| Compound | Space group | System | experimental value | Method | Result |
|---|---|---|---|---|---|
| strontianite (SrCO3) | Pnma | - | formation enthalpy = -1220.1 kJ/mol (298 K) | r²SCAN | formation energy -2.46 eV per atom |
| hexagonal Zr4B2TeSe | P-6m2 | - | - | MACE-MPA-0 (machine-learned potential) | formation energy -0.98 eV per atom |
| monoclinic BiTi4S8 | C2 | - | - | r²SCAN | average Bader volume per Bi atom 22.2 Å^3; average Bader volume per Ti atom 9.3 Å^3; average Bader volume per S atom 27.3 Å^3 |
| tetragonal ScVRu2 | P4/mmm | - | - | r²SCAN | reflectivity at 450 nm 63 %; reflectivity at 550 nm 67 %; reflectivity at 633 nm 65 %; reflectivity at 650 nm 64 % |
| orthorhombic La3SnSb | Cmmm | - | - | r²SCAN+rVV10 | elastic tensor component C11 86.7 GPa; elastic tensor component C12 31.0 GPa; elastic tensor component C13 40.4 GPa; elastic tensor component C22 101 GPa; elastic tensor component C23 33.4 GPa; elastic tensor component C33 86.5 GPa |
| orthorhombic NaCaNbO4 | Cmcm | - | - | r²SCAN | calculated Eg^dir 4.86 eV |
| cubic GaTh4Se3 | Pm-3m | - | - | r²SCAN+rVV10 | electric field gradient (EFG) Vzz at gallium nuclei 0.00 ×10²¹ V/m²; electric field gradient (EFG) Vzz at selenium nuclei 2.15 ×10²¹ V/m²; EFG asymmetry parameter η at the Se site 0.00 |
| L21 GdPd2In | - | +2% equibiaxial strain in (001) | - | BEEF-vdW | lowest zone-center optical phonon frequency (negative if imaginary) 66.06 cm⁻¹ |